With r²SCAN+rVV10, we obtain for a (211)-oriented In₂SnTe surface (I4̄2d) a surface formation energy of 0.51 J/m^2. With HISS, we obtain for the (110) surface of RhAg3Zn4 (P4/mmm) (4.3 Å film) an electron work function of 4.36 eV.